Computed values

tetragonal Ta<sub>11</sub>V<sub>4</sub> (P4<sub>2</sub>/mnm, No. 136), F interstitial defect (F<sub>i</sub>) | r2SCAN meta-GGA | interstitial fluorine binding energy: 1.86 eV | volume change on inserting one F atom: 9.0 Å3 | M<sub>tot</sub>(host cell + one F atom) − M<sub>tot</sub>(host cell): 0.00 μB